| crystal | space group | method | direction-averaged linear CTE at 300 K (MLIP) [ppm/K] | average coefficient of linear thermal expansion between 300 and 1000 K from a machine-learned interatomic potential [ppm/K] | thermodynamic Grüneisen parameter at 300 K computed with a machine-learned interatomic potential | lattice thermal expansion coefficient (1/a)(da/dT) at 300 K with an ML potential [ppm/K] | linear thermal expansion coefficient along the b axis at 300 K from a machine-learned potential [ppm/K] | α_c (300 K, MLIP) [ppm/K] |
|---|---|---|---|---|---|---|---|---|
| La2O12S3 | #21 | PET-MAD, quasi-harmonic to first order (on a structure that the potential relaxed and DFT didn't) | 1.9 | 3.1 | 0.20 | -2.7 | -3.8 | 12.2 |